DFT results

KZnBi (space group P4/nmm, no. 129) was studied in DFT-LDA, where its unit cell volume (Z = 2) equals 168.7 Å³ and its volume per atom equals 28.12 Å³. YMoN3 (space group Ama2, no. 40) was studied in GGA-PBEsol, where its unit cell volume equals 286.9 Å³, its number of atoms in the cell equals 20 and its volume per atom equals 14.35 Å³. Within PET-OMat-S (machine-learned potential), Cu2InBSe4 (space group Ama2, no. 40) is found to have a unit cell volume (32 atoms) of 676.8 Å³. LaLuCu2O2Te2 (space group P4mm, no. 99) was studied in r²SCAN, where its unit cell volume equals 153.9 Å³ and its number of atoms in the cell equals 8.